First-principles data

Formula & Space group & Theory & Result \\
\hline
Cs$_4$RbAgO$_2$Te & P4/mmm & GAM & cell volume V 374.0 Å³; number of formula units Z 1; volume per atom 41.56 Å³ \\
Na$_6$PO$_5$Br & F-43m & MACE-MPA-0 (machine-learned potential) & unit cell volume (Z = 4) 862.2 Å³; volume per atom 16.58 Å³ \\
Ni & - & DFT-PBEsol & unit-cell volume (4 atoms) 41.42 Å³ \\
AgCo2Cu2Al5 & C2/m & DFT-r2SCAN & conventional cell volume (20 atoms) 276.2 Å³ \\
Li2UN2 & P-3m1 & DFT-r2SCAN & cell volume V 58.08 Å³; number of atoms in the cell 5; volume per atom 11.62 Å³ \\
SiS$_2$ & P4$_2$/mnm & SevenNet-0 (machine-learned potential) & cell volume V (Z = 2) 108.6 Å³ \\
SbAs$_3$Ag$_4$Se$_8$ & R-3m & r2SCAN+D3(BJ) & conventional cell volume (hexagonal axes, 48 atoms) 1036 Å³ \\
trigonal Na2ThBr6 & No. 162 & MACE-MPA-0+D3(BJ) (machine-learned potential) & conventional cell volume (9 atoms) 295.1 Å³ \\
Tl$_2$LuCl$_5$ & P2$_1$/m & r2SCAN+rVV10 & cell volume V (Z = 2) 477.9 Å³; volume per atom 29.87 Å³ \\
Li$_2$MnV(PO$_4$)$_2$(OH)$_2$ & P-1 & r2SCAN+U & cell volume 173.9 Å³; number of atoms in the cell 18 \\
WReTe$_4$ & R3m & DFT (LDA) & unit cell volume (hexagonal axes) 442.8 Å³; number of formula units Z 3; volume per atom 24.60 Å³ \\
AgBS$_2$ & I-42d & PET-OMat-S+D3(BJ) (machine-learned potential) & volume of the unit cell 251.6 Å³; number of formula units Z 4 \\
MgTa$_2$Co$_3$Sb$_3$ & P3m1 & DFT-PBE & unit cell volume (Z = 1) 160.9 Å³ \\
Bi$_2$Se$_2$S & P2/m & PBE+D3(BJ) & unit-cell volume 273.8 Å³; number of formula units Z 2 \\
La2Ti4O11 & P63 & DFT-r2SCAN & volume of the unit cell 387.6 Å³; number of formula units Z 2 \\
Cu & - & GFN1-xTB (tight binding) & unit cell volume 55.88 Å³; number of atoms in the cell 4 \\